Computed values

formula & symmetry & functional & result \\
\hline
NaCl-type NaBr & - & PET-OMAD-S+D3(BJ) (machine-learned potential) & volume of the unit cell (Z = 4) 196.2 Å³; volume per atom 24.52 Å³ \\
cubic RbClO4 & - & rev-vdW-DF2 & unit cell volume 442.1 Å³; number of formula units Z 4 \\
Ga2B2N2SbAs & Cm & MS0 & volume of the conventional unit cell (Z = 2) 223.0 Å³ \\
PdFeF5 & C2/m & r2SCAN+U & unit cell volume 428.4 Å³; number of atoms in the cell 28; volume per atom 15.30 Å³ \\